Calculated properties

Task: estimate the DFT-PBEsol result for Y2Pt3PdGa2 (P3m1).
Answer: c33 196.6 GPa, c44 50.34 GPa, VRH Poisson's ratio 0.348, v_L (polycrystal) 4.184 km s⁻¹, polycrystalline shear wave velocity 2.018 km s⁻¹ and Θ_D (elastic) 256.6 K

Task: estimate the DFT (r2SCAN) result for Ag2Au4In (I4/mmm).
Answer: number of electrons in occupied 4d states per Ag atom 9.9, band center ε_4d − E_F of occupied Ag states -4.65 eV, number of electrons in occupied 5d states per Au atom 9.8, band center ε_5d − E_F of occupied Au states -4.28 eV, number of electrons in occupied 5s states per In atom 1.6 and band center ε_5s − E_F of occupied In states -4.89 eV

Task: estimate the DFT (r2SCAN) result for a (100)-oriented surface of LaCu2P2 (#129) (film thickness 4.2 Å).
Answer: electronic density of states near the Fermi level (within about 0.2 eV) 0.457 states/eV per atom

Task: estimate the r2SCAN+SOC result for TaAg3Zn2 (P4/mmm).
Answer: mean atomic volume 16.1 Å³/atom